First-principles data

magnesium dimolybdate (MgMo₂O₇) (space group Pa-3, cubic) by r²SCAN → net magnetic moment 0.00 μB per formula unit
Nb₁₆InPbSi₆C₈ (space group P-62m, hexagonal) by r²SCAN → net magnetic moment 0.00 μB per formula unit